First-principles data

Calculations on rhombohedral MnFeCo4Ga2 [R3m, no. 160] (ordered, space group R3m, 75% unlike pairs) with r2SCAN+rVV10 (remark: doubtful: it includes the strain energy of another functional's geometry) yield an E_rel (reference: R-3m ordering, 100% unlike pairs) of 21.10 meV per atom.